DFT results

At the r2SCAN level, HfZrNiS4 in No. 8 shows a conventional cell volume (14 atoms) of 267.8 Å³ and a volume per atom of 19.13 Å³.
At the rVV10 level, Re3VS6Se2 in No. 156 shows a conventional cell volume (Z = 1) of 227.7 Å³ and a volume per atom of 18.98 Å³.
According to rev-vdW-DF2, NbTiS4 in No. 187 has a conventional cell volume (6 atoms) of 114.6 Å³ and a volume per atom of 19.11 Å³.
According to HSEsol, Pb2MoO5 in C2/m has a conventional cell volume (Z = 4) of 547.2 Å³ and a volume per atom of 17.10 Å³.
At the HSEsol level, RbBiS2 in No. 166 shows a conventional cell volume (hexagonal axes, Z = 3) of 333.0 Å³.
At the r2SCAN+rVV10 level, Mg(OH)F in No. 62 shows a conventional cell volume of 141.8 Å³ and a number of formula units Z of 4.
According to r2SCAN+rVV10, AgVS2 in No. 8 has a conventional cell volume (16 atoms) of 289.3 Å³.
According to r2SCAN+D3, wurtz-stannite AgCd2GaS4 has a conventional cell volume of 369.4 Å³ and a number of formula units Z of 2.